Simulation summary

Crystal & Symmetry & System & Method & Result \\
\hline
(100) antiperovskite Fe$_{3}$InN surface & Pm-3m & - & RPBE & ΔE_O (RPBE) 0.21 eV; RPBE adsorption energy of CO -1.47 eV; E$_{ads}$(O) − E$_{ads}$(CO) (RPBE) 1.69 eV \\
(0001) Ta$_{2}$Si$_{2}$N$_{5}$ surface & P6$_{3}$/mmc & slab: large & RPBE & ΔE_O (RPBE) 3.21 eV \\